Simulation summary

V4Sc2Si3C3 (C2/c) by r²SCAN => field gradient Vzz (Sc) -0.80 ×10²¹ V/m², field gradient's asymmetry (Sc) 0.44, quadrupole coupling size (Sc) 4.26 MHz, highest NQR line (Sc) 0.895 MHz
Ni2IrGe (P4/mmm) by r²SCAN => field gradient Vzz (Ni) 2.12 ×10²¹ V/m², field gradient's asymmetry (Ni) 0.66, quadrupole coupling size (Ni) 8.30 MHz, highest NQR line (Ni) 4.44 MHz, field gradient Vzz (Ge) 5.23 ×10²¹ V/m², field gradient's asymmetry (Ge) 0.00
scandium rhodium germanide (ScRhGe) (P4/nmm) by r²SCAN => field gradient Vzz (Ge) -5.43 ×10²¹ V/m², field gradient's asymmetry (Ge) 0.00, quadrupole coupling size (Ge) 25.8 MHz, highest NQR line (Ge) 4.29 MHz
V6GeAs (Pm-3) by r²SCAN => field gradient Vzz (V) 0.97 ×10²¹ V/m², field gradient's asymmetry (V) 0.81, quadrupole coupling size (V) 1.22 MHz, highest NQR line (V) 0.243 MHz, field gradient Vzz (Ge) 0.00 ×10²¹ V/m², field gradient Vzz (As) 0.00 ×10²¹ V/m²
Zr2As3Se (P4mm) by r²SCAN => field gradient Vzz (Se) -7.37 ×10²¹ V/m², field gradient's asymmetry (Se) 0.00
Np2MnIr3 (R-3m) by r²SCAN => field gradient Vzz (Mn) -5.51 ×10²¹ V/m², field gradient's asymmetry (Mn) 0.00, quadrupole coupling size (Mn) 44.0 MHz, highest NQR line (Mn) 13.2 MHz
NaKGeF6 (Pnma) by r²SCAN => field gradient Vzz (K) -1.38 ×10²¹ V/m², field gradient's asymmetry (K) 0.64, quadrupole coupling size (K) 2.01 MHz, highest NQR line (K) 1.07 MHz, field gradient Vzz (Na) -0.78 ×10²¹ V/m², field gradient's asymmetry (Na) 0.65
C6H20BGaO (P-1) by r2SCAN+rVV10 => field gradient Vzz (Ga) -26.3 ×10²¹ V/m², field gradient's asymmetry (Ga) 0.50, quadrupole coupling size (Ga) 109 MHz, highest NQR line (Ga) 56.7 MHz, field gradient Vzz (B) -1.09 ×10²¹ V/m², field gradient's asymmetry (B) 0.95